According to DFT (PBEsol), In2ZnCu2Se5 (space group Cm, monoclinic) has a formation energy of -0.45 eV atom⁻¹. According to DFT (PBEsol), NiCuAl2 (space group P3m1) (remark: without LO-TO splitting) has a maximum zone-center phonon frequency (no LO-TO splitting) of 361 cm⁻¹.